Simulation summary

Li3TlCl6 [C2/m] by r²SCAN → total magnetic moment 0.00 μB per formula unit
Au2Ga2SeTe3 [C2] by HSEsol → total magnetic moment 0.00 μB per formula unit
CoCu3Al4 intermetallic [P4/mmm] by r²SCAN → total magnetic moment 0.00 μB per formula unit
ScVO3 [Pnma] by HSE → total magnetic moment 0.00 μB per formula unit
titanium fluoride (Ti7F27) [C2] by r2SCANh → total magnetic moment 1.00 μB per formula unit
Rh3CoGa2 intermetallic [P2/m] by optPBE-vdW (remark: another spin order may be lower) → total magnetic moment 2.72 μB per formula unit
K2ZnSi [Cmcm] by r²SCAN → total magnetic moment 0.00 μB per formula unit
vanadium oxide (V4O7) [I-4] by GGA-PBE → total magnetic moment 0.00 μB per formula unit
copper tungsten oxide (Cu2WO6) [Fddd] by r²SCAN → total magnetic moment 0.00 μB per formula unit
PrBiTe2Cl2 [P4mm] by PBE+D3(BJ) (remark: another spin order may be lower) → total magnetic moment 2.00 μB per formula unit
CuSO4·H2O [C2/c] by r2SCAN+rVV10 (remark: the magnetic order is undecided) → total magnetic moment 0.00 μB per formula unit
PbFCl-type FLaS by r²SCAN → total magnetic moment 0.00 μB per formula unit
thallium gold selenide (Tl4Au6Se5) [P31m] by r²SCAN → total magnetic moment 0.00 μB per formula unit
FeAl2O4 [Fd-3m] by HSE06+D3 (remark: D3 may have made this false; in its own antiferromagnetic order) → total magnetic moment 0.00 μB per formula unit
HfW15C16 [Fmm2] by r²SCAN → total magnetic moment 0.00 μB per formula unit
BaLaCr2O6 [Pmn21] by r²SCAN → total magnetic moment 0.01 μB per formula unit
rubidium zinc manganese selenide (Rb2ZnMn2Se4) [Ibam] by r²SCAN → total magnetic moment 0.00 μB per formula unit
MnNiAs [Pnma] by r²SCAN → total magnetic moment 4.0 μB per formula unit
Cr7Hg4Zn2Al2 intermetallic [Fd-3m] by GGA-PBE → total magnetic moment 0.00 μB per formula unit
MgCu2Al intermetallic [P3m1] by r²SCAN → total magnetic moment 0.00 μB per formula unit
potassium actinium titanium oxide (KAcTi2O6) [R3m] by r2SCAN+rVV10 → total magnetic moment 0.00 μB per formula unit
MgTiPt2 intermetallic [I4/mmm] by r²SCAN → total magnetic moment 0.00 μB per formula unit
PdPt2Ni intermetallic [Pmmm] by GGA-PBE (remark: another spin order may be lower) → total magnetic moment 1.72 μB per formula unit
CdCu2GeS4 [I-42m] by r²SCAN → total magnetic moment 0.00 μB per formula unit
AsClS [P2_1/c] by r2SCAN+rVV10 → total magnetic moment 0.00 μB per formula unit
La3Ag2In intermetallic [P-3m1] by r²SCAN → total magnetic moment 0.40 μB per formula unit
TlCdCrI6 [P312] by rMS-RPBEl (remark: another spin order may be lower) → total magnetic moment 3.00 μB per formula unit
Bi6O8S [R-3] by r²SCAN → total magnetic moment 0.00 μB per formula unit
C2F3KO3 [Pm] by r²SCAN → total magnetic moment 0.00 μB per formula unit
EuC2 [I4/mmm] by r2SCAN+SOC (remark: other calculations of this phase find no net moment) → total magnetic moment 6.72 μB per formula unit
Au3Bi2GeLi3 [Imm2] by r²SCAN → total magnetic moment 0.00 μB per formula unit
NaPdP [P4/mmm] by r²SCAN → total magnetic moment 0.00 μB per formula unit